Heusler Co2HfGa was studied in r2SCAN, from the optical spectrum, where its free-carrier plasma frequency ωp equals 3.89 eV.